Formula  Space group  Functional  Remark  Energy of mixing from LaInO3 and LaGaO3 in the Pnma structure [meV/atom]
La2InGaO6  P21/c  B3PW91  doubtful: it includes the strain energy of another functional's geometry  13.92